Calculated properties

At the r²SCAN+U level, AcCoAsO6 (C2) shows a hull distance of 107 meV per atom, a crystallographic density D_x of 6.70 g/cm^3 and a formation energy per atom including spin-orbit coupling of -2.062 eV/atom.
At the r²SCAN+rVV10 level, a (0 0 1)-oriented HfNi2Te3 surface (C2/m, no. 12) (t_film = 14.2 Å) shows a DOS within ~0.2 eV of E_F of 0.832 states/eV per atom.
According to HSE06, C12H34Cl2N2O2 (P-1, no. 2) has a calculated VBM–CBM gap of 7.0 eV.
Measurements on ErPdSb (F-43m) find a Young's modulus of 123 GPa (half-Heusler, polycrystal, spark plasma sintered, PEM). According to r2SCAN, half-Heusler ErPdSb has a shear modulus G of 49.9 GPa, an elastic modulus (E) of 128 GPa, a Poisson ratio of 0.29, a crystallographic density D_x of 9.49 g/cm^3, a B of 100 GPa and an elastic anisotropy index Aᵁ of 0.05.
According to PBEsol, LaAu5 (F-43m) has an electron-phonon resistivity at 300 K of 47 μΩ cm.
Experiment gives TlCuSe2 (I-42d) a density of 7.11 g/cm³ (chalcopyrite, low-temperature form). According to PBEsol, chalcopyrite TlCuSe2 has a crystallographic density D_x of 7.04 g/cm^3, a ΔE vs. competing phases of 4 meV per atom and a N(E_F) of 0.08 per eV per atom.
At the r²SCAN with HSE06 band edges level, a La_Sr center in Sr2(CN2)Cl2 (C2/m, no. 12) (at the allowed chemical potentials that minimize its formation energy) shows a formation energy (E_F = E_g/2) of 0.01 eV.
According to r2SCAN, Au2Zn8Sn (C2/m, no. 12) has a cell volume per atom of 17 Å³/atom.
According to r2SCAN, RbPaIrO6 (Imma, no. 74) has a 5d orbital population per Ir atom (occupied states) of 6.0, an occupied Ir 5d band centre relative to the VBM of -5.08 eV, a 2p orbital population per O atom (occupied states) of 4.7 and an occupied O 2p band centre relative to the VBM of -2.70 eV.
At the r²SCAN with HSE06 band edges level, interstitial O in Ca6SnO8 (Fm-3m) shows a (−1/−2) CTL above the VBM of 4.04 eV and a (−1/−2) CTL below the CBM of 0.86 eV.
At the r²SCAN+U level, Co4AsO7 (F-43m, no. 216) shows a shear modulus G of 49 GPa and an elastic modulus (E) of 134 GPa.
At the r2SCAN level, Y2Ir5GeB2 (P4/mbm, no. 127) shows a calculated VBM–CBM gap of 0.0 eV.
At the r2SCAN level, Y2MnAg (P4/mmm, no. 123) shows a magnetic moment per atom of 0.9 Bohr magnetons per atom.
According to r2SCAN, V4C2SbS (P-6m2, no. 187) has a 3d orbital population per V atom (occupied states) of 3.9, a mean energy of the filled vanadium 3d states measured from the Fermi level of -2.90 eV, a 2p orbital population per C atom (occupied states) of 3.4, a mean energy of the filled carbon 2p states measured from the Fermi level of -4.53 eV, a 5s orbital population per Sb atom (occupied states) of 1.6 and a mean energy of the filled antimony 5s states measured from the Fermi level of -10.23 eV.
According to r²SCAN with spin–orbit coupling, holes in KAuTe (P63/mmc) (remark: The undoped crystal's own electrons and holes change the coefficient by 10 μV/K or more up to 10²⁰ per cm³ at 300 K, up to 10²⁰ at 600 K and up to 10²⁰ at 900 K, and the second set's often at heavier doping and lower temperature too. Those values, of which some even have their sign reversed, hang on the overlap, and on giving electrons and holes the same relaxation time. r2SCAN can close a real gap) has a highest power factor normalised by the relaxation time at 600 K with a Seebeck coefficient of magnitude no less than 100 microvolts per K of 18 ×10¹⁰ W/(m K² s) and a highest power factor normalised by the relaxation time at 900 K with a Seebeck coefficient of magnitude no less than 100 microvolts per K of 38 ×10¹⁰ W/(m K² s).
At the r²SCAN with HSE06 band edges level, S on Si's site in olivine-type Mg2SiS4 (Pnma) (in the growth that favours it most) shows an E_form at the VBM (q = +2) of -0.43 eV, an E_form at the VBM (q = +1) of 1.06 eV, an E_form at the VBM (q = 0) of 2.20 eV, an E_form at the VBM (q = -1) of 4.49 eV, an E_form at the VBM (q = -2) of 7.03 eV and an E_form at the VBM (q = -3) of 10.78 eV.
At the r2SCAN level, TlAgZnF6 (P-31c, no. 163) (300 K) shows a cutoff frequency for 50% of the phonon heat transport of 30 cm⁻¹ and a cutoff frequency for 90% of the phonon heat transport of 169 cm⁻¹.
At the r²SCAN with HSE06 band edges level, an As_i center in cristobalite-type boron arsenate (at the allowed chemical potentials that minimize its formation energy) shows a formation energy (E_F = E_g/2) of 4.45 eV.
According to HSE06, NaLi2BrI2 (I4/mmm, no. 139) (external pressure of 1 GPa) has a cell volume per atom of 26 Å³/atom.
At the r2SCAN level, Sr4Ru3O10 (Cmce, no. 64) shows a g(E_F) of 0.16 per eV per atom.
According to PBEsol, ordered Mg0.5Cd0.5S (P-4m2, no. 115) has a static ε_r of 8.
According to r2SCAN, Nb2V4Mo3 (C2/m, no. 12) has an elastic stiffness constant C11 of 259 GPa, an elastic stiffness constant C12 of 184 GPa, an elastic stiffness constant C13 of 147 GPa, an elastic stiffness constant C22 of 254 GPa, an elastic stiffness constant C23 of 146 GPa and an elastic stiffness constant C33 of 297 GPa.
According to Boltzmann equation in PET-OMat, on a structure that the potential relaxed and DFT didn't, lithium nickel dioxide (C2/m, no. 12) (temperature: 300) has an average lattice thermal conductivity at 300 K from the Boltzmann transport equation with a machine-learned potential of 10.00 W m-1 K-1, a largest principal value of the lattice thermal conductivity tensor at 300 K (machine learning interatomic potential, phonon BTE) of 16.12 W m-1 K-1, a LTC in the most thermally resistive direction at 300 K from the phonon Boltzmann equation with MLIP force constants of 4.08 W m-1 K-1, a κ_L,max/κ_L,min at 300 K (MLIP, BTE) of 3.95, a Tr(κ_L)/3 of the isotope-pure crystal at 300 K from the phonon Boltzmann equation with an ML interatomic potential of 10.20 W m-1 K-1 and a mean relative phonon linewidth at 300 K (BTE, machine-learning potential) of 3.11 %.
At the HSE06 with spin–orbit coupling level, holes in TaMnFeGe (F-43m) shows a thermopower at 300 K for a doping level of 1e+18 cm⁻³ of 423 μV K⁻¹, a thermopower at 300 K for a doping level of 1e+19 cm⁻³ of 239 μV K⁻¹, a thermopower at 300 K for a doping level of 1e+20 cm⁻³ of 130 μV K⁻¹ and a thermopower at 300 K for a doping level of 1e+21 cm⁻³ of 55 μV K⁻¹.
At the r²SCAN+rVV10 level, Ge–Si–Se glass (8 at.% Ge, 36 at.% Si and 56 at.% Se) (remark: a learned potential made the glass; its conductivities tend to be high) shows a 300 K min. thermal conductivity (Cahill-Pohl) of 0.35 W m-1 K-1, a κ_min (Cahill-Pohl, high-T limit) of 0.35 W m-1 K-1, a longitudinal sound speed c_L of 2.81 km/s and a shear wave velocity of 1.58 km/s.
At the r2SCAN level, NbMo5 (P2/m, no. 10) shows a cell parameter a of 4.490 Å, a b-axis lattice constant of 4.487 Å, a length of lattice vector c of 5.257 Å, a crystallographic density D_x of 9.918 g/cm^3, a nearest-neighbor distance averaged over all atoms of 2.737 Å and an average bond length from Nb to its 8 closest atoms of 2.758 Å.
According to r2SCAN, Mg2PaPuO8 (Cmmm, no. 65) has a magnesium electric field gradient (V_zz) of -1.59 ×10²¹ V/m², a Mg quadrupolar asymmetry parameter η_Q of 0.86, an absolute value of the nuclear quadrupole coupling constant of magnesium of 7.64 MHz and a frequency of the uppermost Mg NQR line of 2.07 MHz.
According to r2SCAN, Sc5As2P2 (Cmce, no. 64) has a bare plasma frequency ω_pl of 2.04 eV, a square root of the mean-square Fermi velocity of 2.05 ×10⁵ m/s, a figure of merit ρ_0λ of 26.3 ×10⁻¹⁶ Ω m², a smallest intraband plasma frequency of 1.78 eV, a largest principal plasma frequency of 2.27 eV and a figure of merit ρλ along the optimal transport axis of 22.1 ×10⁻¹⁶ Ω m².
According to LDA, NbPtS4 (P2/m) has a DOS within ~0.2 eV of E_F of 0.588 states/eV per atom.
At the r2SCAN level, MgAu2Al2 (Pmmn, no. 59) shows a worst-axis ρ_0λ of 22.3 ×10⁻¹⁶ Ω m².
According to Stillinger-Weber (force field), ordered CdS0.8Te0.2 (I-4m2, no. 119) (remark: without LO-TO splitting) has a highest phonon wavenumber at q = 0 (without LO–TO splitting) of 379 cm⁻¹.
According to HSEsol, CsScP2S7 (C2) has a calculated direct gap E_g^dir of 3.15 eV, a calculated band gap including spin-orbit coupling of 3.15 eV, a crystallographic density D_x of 2.67 g/cm^3 and a ΔE vs. competing phases of -28 meV per atom.